r²SCAN+U run on LiMnF3 (R3c) finished: weak magnetisation μ0M = 3.6 mT